DFT results

Within r²SCAN, Ti4SrBa3O12 (space group I4mm) is found to have a first-order pressure coefficient of the electronic gap of 5.6 meV/GPa, a calculated band-gap deformation potential dE_g/d ln V of -0.68 eV and a bulk modulus B of 121 GPa.
Within r2SCAN+rVV10, C7H3N2O6Rb (space group C2/c) is found to have a first-order pressure coefficient of the electronic gap of -26.5 meV/GPa, a calculated band-gap deformation potential dE_g/d ln V of 0.40 eV, a calculated dE_g^dir/d ln V of 0.29 eV and a bulk modulus B of 15.1 GPa.
Within r²SCAN, NiAlCr4S8 (space group F-43m) is found to have a first-order pressure coefficient of the electronic gap of -6.9 meV/GPa, a calculated band-gap deformation potential dE_g/d ln V of 0.65 eV, a calculated dE_g^dir/d ln V of 1.50 eV, a fractional change in magnetic moment per fractional change in volume of 0.57 and a bulk modulus B of 94.4 GPa.
Within r2SCAN+rVV10, C12H11NO3S2 (space group P2_1) is found to have a first-order pressure coefficient of the electronic gap of -40.4 meV/GPa, a calculated band-gap deformation potential dE_g/d ln V of 0.41 eV, a calculated dE_g^dir/d ln V of 0.42 eV and a bulk modulus B of 10.0 GPa.
NaMnFe2(PO4)3 (space group C2/c) was studied in r2SCAN+U, where its first-order pressure coefficient of the electronic gap equals -22.5 meV/GPa, its calculated band-gap deformation potential dE_g/d ln V equals 2.30 eV, its calculated dE_g^dir/d ln V equals 2.30 eV, its fractional change in magnetic moment per fractional change in volume equals 0.06 and its bulk modulus B equals 102 GPa.
Ba2AlNbS6 (space group R-3m) was studied in r²SCAN, where its first-order pressure coefficient of the electronic gap equals -27.0 meV/GPa, its calculated band-gap deformation potential dE_g/d ln V equals 1.65 eV, its calculated dE_g^dir/d ln V equals 1.65 eV and its bulk modulus B equals 61.1 GPa.
Yb2C3N6 (space group R-3c) was studied in r²SCAN, where its first-order pressure coefficient of the electronic gap equals 6.8 meV/GPa, its calculated band-gap deformation potential dE_g/d ln V equals -0.42 eV, its calculated dE_g^dir/d ln V equals -0.30 eV, its fractional change in magnetic moment per fractional change in volume equals 0.09 and its bulk modulus B equals 61.6 GPa.
Al2Se4O11 (space group Pc) was studied in r²SCAN, where its first-order pressure coefficient of the electronic gap equals 21.5 meV/GPa, its calculated band-gap deformation potential dE_g/d ln V equals -1.57 eV, its calculated dE_g^dir/d ln V equals -1.87 eV and its bulk modulus B equals 73.1 GPa.